{"formula": "Pd3In2P", "sg": "#63", "xc": "r²SCAN", "bare conduction-electron plasma energy E_p [eV]": 4.64, "lowest bare plasma energy over all polarisations [eV]": 4.19, "lowest plasmon frequency [eV]": 11.22, "−Re(ε)/Im(ε) at a wavelength of 633 nm": 0.24, "α_s (opaque sample) [%]": 40, "light transmittance τ_v of a 10 nm layer [%]": 30}
{"formula": "La6Ir2PtAu3", "sg": "#12", "xc": "r²SCAN", "bare conduction-electron plasma energy E_p [eV]": 3.55, "lowest bare plasma energy over all polarisations [eV]": 3.41, "lowest plasmon frequency [eV]": 2.35, "energy width of the transparent range above the plasmon [eV]": 0.00, "−Re(ε)/Im(ε) at a wavelength of 633 nm": 1.0, "α_s (opaque sample) [%]": 43}
{"formula": "Pd3Ag4", "sg": "Immm", "xc": "r²SCAN", "bare conduction-electron plasma energy E_p [eV]": 6.22, "lowest bare plasma energy over all polarisations [eV]": 5.31, "−Re(ε)/Im(ε) at a wavelength of 633 nm": 0.47, "α_s (opaque sample) [%]": 35, "light transmittance τ_v of a 10 nm layer [%]": 33, "spectral width of the indefinite-permittivity range [eV]": 0.00}
{"formula": "K5Pb2S5", "sg": "#12", "xc": "r²SCAN+rVV10", "bare conduction-electron plasma energy E_p [eV]": 0.90, "lowest bare plasma energy over all polarisations [eV]": 0.23, "lowest plasmon frequency [eV]": 0.65, "interband threshold energy E_ib [eV]": 2.45, "energy width of the transparent range above the plasmon [eV]": 1.79, "α_s (opaque sample) [%]": 77}
{"formula": "Mg2ZrNb3N6", "sg": "#12", "xc": "r²SCAN", "bare conduction-electron plasma energy E_p [eV]": 3.51, "lowest bare plasma energy over all polarisations [eV]": 2.51, "lowest plasmon frequency [eV]": 13.91, "−Re(ε)/Im(ε) at a wavelength of 633 nm": 0.32, "α_s (opaque sample) [%]": 51}
{"formula": "Sc2RhGe3", "sg": "#8", "xc": "r²SCAN", "bare conduction-electron plasma energy E_p [eV]": 3.28, "lowest bare plasma energy over all polarisations [eV]": 2.84, "lowest plasmon frequency [eV]": 17.07, "α_s (opaque sample) [%]": 41, "light transmittance τ_v of a 10 nm layer [%]": 20, "spectral width of the indefinite-permittivity range [eV]": 0.00}
{"formula": "AuInGa3", "sg": "#11", "xc": "r²SCAN", "bare conduction-electron plasma energy E_p [eV]": 6.48, "lowest bare plasma energy over all polarisations [eV]": 5.58, "lowest plasmon frequency [eV]": 12.79, "−Re(ε)/Im(ε) at a wavelength of 633 nm": 1.1, "α_s (opaque sample) [%]": 18, "light transmittance τ_v of a 10 nm layer [%]": 13}
{"formula": "La2GaSi3", "sg": "#25", "xc": "r²SCAN", "bare conduction-electron plasma energy E_p [eV]": 4.59, "lowest bare plasma energy over all polarisations [eV]": 3.42, "lowest plasmon frequency [eV]": 13.67, "−Re(ε)/Im(ε) at a wavelength of 633 nm": 0.54, "α_s (opaque sample) [%]": 39, "light transmittance τ_v of a 10 nm layer [%]": 36}